Computed values

Bi2ZnTe4 (C2)
functional: r²SCAN+D4
E_form: -0.18 eV/atom

AuClI2 (P-421m)
functional: r²SCAN+rVV10
E_form: -0.17 eV/atom

Br6CrCs2V (I4/mmm)
functional: r²SCAN+U+rVV10
E_form: -1.48 eV/atom

H6LiMnSr2 (Fm-3m)
functional: PBE
E_form: -0.42 eV/atom

Dy2GaGe2 (Immm)
functional: r2SCAN
E_form: -0.81 eV/atom

WPt (P4/mmm)
functional: r2SCAN
E_form: -0.16 eV/atom

cubic perovskite rubidium tantalate
functional: r²SCAN+rVV10
E_form: -2.90 eV/atom

CuGaSnSe4 (I-4)
functional: r2SCAN
E_form: -0.51 eV/atom

P3Te2Zr4 (R-3m)
functional: r²SCAN+rVV10
E_form: -1.39 eV/atom

Ba2IrMnO6 (Fm-3m)
functional: r²SCAN+U
E_form: -2.21 eV/atom

AuLuPd (I4mm)
functional: r2SCAN
E_form: -0.90 eV/atom

rubidium tetrafluoroaurate (I4/mcm)
functional: PBE
E_form: -1.80 eV/atom